{"formula": "tetragonal F4 Ga1 Tl1", "sg": "P4/mbm", "xc": "HSEsol", "cell volume V (12 atoms) [Å³]": 174.7}